Simulation summary

Crystal	Symmetry	Functional	Result
Sn2TeI2	R-3m	r2SCAN+rVV10	barrier to sliding 1.24 meV/Å²; barrier to sliding, at the harder gap if there are two 1.24 meV/Å²
InFeZr2	P4/mmm	r2SCAN	resistivity times mean free path along worst axis 22.0 ×10⁻¹⁶ Ω m²; spin polarisation of current 45 %